Compound & Space group & Method & Result \\
\hline
Sc4Mg5Ni2 & P2/m & DFT-r2SCAN & unit cell volume (11 atoms) 233.2 Å³ \\
TaNbC2 & No. 6 & DFT-PBEsol & unit cell volume 131.8 Å³; number of formula units Z 3; volume per atom 10.99 Å³ \\
In4Te3 & Pnnm & optB86b-vdW & unit cell volume 905.5 Å³; number of formula units Z 4 \\
Nb2Co & No. 164 & DFT-PBEsol & unit cell volume (6 atoms) 90.24 Å³ \\
ordered PbS0.5Te0.5 & No. 129 & CHGNet 0.3.0 (machine-learned potential) & unit cell volume 255.7 Å³; number of atoms in the cell 8 \\
Ag3PS4 & No. 121 & DFT-PBEsol & unit cell volume 333.1 Å³; number of atoms in the cell 16; volume per atom 20.82 Å³ \\
Au3In2Sb2 & No. 12 & DFT-r2SCAN & unit cell volume (14 atoms) 336.8 Å³ \\
Sr2SnTiO6 & P4mm & DFT-PBE & unit cell volume (Z = 1) 132.1 Å³; volume per atom 13.21 Å³ \\
MgHg2Te3 & No. 36 & PET-MAD-S 1.6+D3(BJ) (machine-learned potential) & unit cell volume (24 atoms) 823.9 Å³; volume per atom 34.33 Å³ \\
SrCu4Ag & R3m & DFT-HSE06 & unit cell volume (hexagonal axes) 318.5 Å³; number of atoms in the cell 18; volume per atom 17.70 Å³ \\
ZnNi2TeO6 & Pnnm & r2SCAN+U & unit cell volume 218.2 Å³; number of atoms in the cell 20; volume per atom 10.91 Å³ \\
La4Ni4O11 & C2/c & r2SCAN+U & unit cell volume 912.8 Å³; number of atoms in the cell 76; volume per atom 12.01 Å³ \\
alpha-MoSi2 & - & rVV10 & unit cell volume 82.68 Å³; number of atoms in the cell 6 \\
PbGe5Si2 & No. 156 & DFT-r2SCAN & unit cell volume 192.3 Å³; number of formula units Z 1; volume per atom 24.03 Å³ \\
Ag3Cl2Br & I4/mmm & DFT-PBEsol & unit cell volume 253.6 Å³; number of formula units Z 2; volume per atom 21.14 Å³ \\
OsSb2Te & No. 5 & r2SCAN+rVV10 & unit cell volume (32 atoms) 810.9 Å³; volume per atom 25.34 Å³ \\